{"compound": "La-Zn-Al compound La₃Zn₈Al₃", "space_group": "Immm, No. 71", "method": "DFT-r2SCAN", "unit cell volume [Å³]": 552.7, "number of formula units Z": 2, "volume per atom [Å³]": 19.74}
{"compound": "Zr2Sn", "space_group": "P4/nmm", "method": "optPBE-vdW", "unit cell volume (6 atoms) [Å³]": 139.5}
{"compound": "potassium hexafluoroplatinate(IV) (K₂PtF₆)", "space_group": "P3̄m1, No. 164", "method": "DFT-r2SCAN", "unit cell volume (9 atoms) [Å³]": 131.4}
{"compound": "copper magnesium iodide Cu₂MgI₄", "space_group": "Cmmm, No. 65", "method": "DFT-PBEsol", "unit cell volume (Z = 2) [Å³]": 371.5}
{"compound": "Eu-Ni-Ga compound Eu₂Ni₂Ga", "space_group": "Pbam, No. 55", "method": "PBE+U", "unit cell volume [Å³]": 220.2, "number of atoms in the cell": 10}
{"compound": "Ba₂SrNAs", "space_group": "P4/mmm, No. 123", "method": "DFT (LDA)", "unit cell volume (5 atoms) [Å³]": 141.4, "volume per atom [Å³]": 28.28}
{"compound": "potassium platinum sulfide K₂PtS₂", "space_group": "Immm, No. 71", "method": "PET-MAD-S 1.6 (machine-learned potential)", "unit cell volume (Z = 2) [Å³]": 241.9, "volume per atom [Å³]": 24.19}
{"compound": "ZnZr3", "space_group": "Cmcm", "method": "DFT-PBEsol", "unit cell volume [Å³]": 319.6, "number of formula units Z": 4}
{"compound": "K₂NaTiOF₅", "space_group": "I4mm, No. 107", "method": "DFT-PBEsol", "unit cell volume (Z = 2) [Å³]": 288.6}
{"compound": "Au-Pd-Cu-In compound Au₂PdCuIn₂", "space_group": "C2, No. 5", "method": "MACE-MPA-0 (machine-learned potential)", "unit cell volume (Z = 2) [Å³]": 221.8, "volume per atom [Å³]": 18.48}
{"compound": "potassium tetratungstate (K₂W₄O₁₃)", "space_group": "P3̄, No. 147", "method": "DFT-r2SCAN", "unit cell volume [Å³]": 825.9, "number of atoms in the cell": 57}
{"compound": "cubic perovskite SrNbO3", "space_group": "Pm-3m", "method": "DFT (LDA)", "unit cell volume (5 atoms) [Å³]": 63.75}
{"compound": "tetraberyllium boride (Be₄B)", "space_group": "P4/nmm, No. 129", "method": "DFT-PBEsol", "unit cell volume [Å³]": 77.70, "number of formula units Z": 2, "volume per atom [Å³]": 7.770}
{"compound": "Hf-Ti-In compound Hf₃Ti₂In₄", "space_group": "C2/m, No. 12", "method": "DFT-r2SCAN", "unit cell volume (18 atoms) [Å³]": 371.9}
{"compound": "cadmium manganese selenide Cd₂MnSe₃", "space_group": "P6₃mc, No. 186", "method": "DFT-r2SCAN", "remark": "not the ground state", "unit cell volume (Z = 2) [Å³]": 333.2}
{"compound": "V-Fe compound V₃Fe", "space_group": "Pm3̄n, No. 223", "method": "AM05", "unit cell volume [Å³]": 96.61, "number of formula units Z": 2}
{"compound": "ZrPd2Sn", "space_group": "Fm-3m", "method": "HISS", "unit cell volume [Å³]": 283.3, "number of formula units Z": 4, "volume per atom [Å³]": 17.70}
{"compound": "calcium iron iridium germanide Ca₂FeIr₄Ge₃", "space_group": "P4̄m2, No. 115", "method": "DFT-r2SCAN", "unit cell volume (Z = 1) [Å³]": 177.9}
{"compound": "Co-Pd compound CoPd", "space_group": "Pm3̄m, No. 221", "method": "MACE-MPA-0 (machine-learned potential)", "unit cell volume (2 atoms) [Å³]": 27.37, "volume per atom [Å³]": 13.69}
{"compound": "Ni-Bi compound Ni₃Bi₄", "space_group": "C2/m, No. 12", "method": "SevenNet-l3i5 (machine-learned potential)", "unit cell volume [Å³]": 296.2, "number of formula units Z": 2}
{"compound": "ZnScGaZrN₄", "space_group": "Pc, No. 7", "method": "DFT-r2SCAN", "unit cell volume (Z = 2) [Å³]": 210.6}
{"compound": "Fe4Ni", "space_group": "I4/m", "method": "DFT-PBEsol", "unit cell volume [Å³]": 111.1, "number of atoms in the cell": 10, "volume per atom [Å³]": 11.11}
{"compound": "Ir-Pb compound IrPb", "space_group": "P6₃/mmc, No. 194", "method": "r2SCAN+SOC", "unit cell volume (4 atoms) [Å³]": 84.16}
{"compound": "ruthenium nickel silicide RuNi₇Si₈", "space_group": "Cm, No. 8", "method": "GFN1-xTB (tight binding)", "remark": "doubtful: it relaxed to a cell whose proportions differ from the given one's by over 8%", "unit cell volume (Z = 2) [Å³]": 449.7}